Calculated properties

At the r2SCAN level, GaGe3N5 (Pna21) shows a theoretical least direct gap of 2.61 eV.

At the HSE06 level, CsNaTiO3 (Cmcm, no. 63) shows a theoretical least direct gap of 5.30 eV, a theoretical band gap with spin-orbit coupling of 5.24 eV, a density of 4.37 g/cm³ and an energy above competing phases of 12 meV/atom.

At the HSE06 level, Eu(SO4)(OH) (P2_1/c, no. 14) shows a theoretical least direct gap of 3.07 eV.

According to r2SCAN+U+rVV10, NiUCl6 (C2/m) has a theoretical least direct gap of 1.00 eV and a theoretical band gap with spin-orbit coupling of 0.79 eV.

At the HSE06 level, TlEuI3 (Cmcm) shows a theoretical least direct gap of 2.89 eV.

According to HSE06, Gd2ZrO5 (Cmcm) has a theoretical least direct gap of 5.59 eV and a theoretical band gap with spin-orbit coupling of 5.46 eV.

At the HSE06 level, Ba5(AsO4)3S (P2_1/m, no. 11) shows a theoretical least direct gap of 1.45 eV.

According to HSE06, Ba2PdAmO6 (Fm-3m, no. 225) has a theoretical least direct gap of 1.23 eV.

At the HSE06 level, AmZrO3 (Pnma, no. 62) shows a theoretical least direct gap of 1.53 eV.

According to HSE06, CaIn2CrF6 (Pmmn, no. 59) has a theoretical least direct gap of 3.18 eV.

According to HSE06, Ni2As2O7 (nickel pyroarsenate) (P1, no. 1) has a theoretical least direct gap of 4.35 eV.

According to HSE06, Zn2NiO4 (P4_122, no. 91) has a theoretical least direct gap of 2.34 eV.